MnAsO3 (Pnma, no. 62) by r²SCAN+U → net moment per formula unit 0.00 μB
K2Fe3PdO6 (R-3m, no. 166) by PBE+U (remark: another spin order may be lower) → magnetic moment per formula unit 4.00 μB
Nb2RuIrO8 (Imm2) by TM (remark: another spin order may be lower) → total spin moment 1.00 μB/formula unit
LaMg3Sb3 (P63/mmc) by HSEsol → total magnetic moment 0.00 μB/formula unit
CrZrNb10Te16 (Pm) by r2SCAN (remark: the magnetic order is undecided) → net magnetic moment 0.00 μB per formula unit
Mn3AuZn2 (Cmmm, no. 65) by PBEsol (remark: another spin order may be lower) → total spin moment per formula unit 9.71 μB
thiogallate-type CdAl2S4 by HSEsol → total magnetic moment 0.00 μB/formula unit
MnCo2Al3 (P4/mmm, no. 123) by PBEsol (remark: other calculations of this phase find no net moment) → magnetic moment 1.81 μB/formula unit
Sc2SiBSe (P63/mmc, no. 194) by r2SCAN → magnetic moment 0.00 μB per formula unit
La4Si2I3 (P-3m1, no. 164) by r²SCAN+rVV10 → magnetic moment 0.00 μB/formula unit
Hg2As3F (C2/c) by r²SCAN+rVV10 → total magnetic moment 0.00 μB/formula unit
Os3Ge4As3 (I4mm, no. 107) by r2SCAN → magnetic moment 0.00 μB per formula unit
Zn6Ti13O32 (P2/m, no. 10) by HSE06 → total spin moment 0.00 μB per formula unit
TlBeF3 (Cmc21, no. 36) by r2SCAN → net magnetic moment 0.00 μB per formula unit
Ba2CdN2 (I4/mmm) by r2SCAN → total magnetic moment per formula unit 0.00 μB
ScHf2In2N2 (R-3m, no. 166) by r2SCAN → total magnetization per formula unit 0.00 μB
ZrNi2Zn3 (Imm2, no. 44) by r2SCAN → magnetic moment 0.00 μB/formula unit
TlPb2Cl4F3 (C2/m, no. 12) by r²SCAN+rVV10 → magnetic moment 0.00 μB per formula unit
CeAg2P2 (P4/nmm, no. 129) by SCAN (remark: another spin order may be lower) → net moment per formula unit 0.94 μB
Pb3CdCl8 (R-3m) by vdW-DF3-opt2 → total spin moment 0.00 μB per formula unit
CuTe2Br (P21/c, no. 14) by r²SCAN+rVV10 → net moment per formula unit 0.00 μB
Cu2MgO3 (Pmmn) by r²SCAN+rVV10 → total magnetic moment 0.00 μB per formula unit
NaSnS2 (R-3m, no. 166) by r2SCAN → net magnetic moment 0.00 μB per formula unit
Cu2CdVS2Se2 (Fmm2, no. 42) by r2SCAN (remark: another spin order may be lower) → magnetic moment 1.00 μB per formula unit
MgNiAg4Si2S8 (Amm2, no. 38) by SOGGA11 (remark: another spin order may be lower) → total magnetization per formula unit 1.86 μB
LiCdInSe3 (Cm, no. 8) by r²SCAN+rVV10 → magnetic moment per formula unit 0.00 μB
Mn2O(CN2) (C2, no. 5) by r2SCAN → total spin moment 0.00 μB per formula unit
TiCo7 (Fm-3m, no. 225) by optB86b-vdW (remark: doubtful) → total magnetic moment 8.74 μB per formula unit
K2Np2TiS6 (C2/m, no. 12) by r²SCAN+rVV10 → total magnetic moment 8.00 μB per formula unit
RbSbO2 (C2/c) by r²SCAN+rVV10 → total magnetic moment 0.00 μB per formula unit
Lu2ZrO5 (C2/c, no. 15) by HSE06 → magnetic moment 0.00 μB per formula unit
Sn2SiO6 (Pnma, no. 62) by r²SCAN+rVV10 → total magnetic moment per formula unit 0.00 μB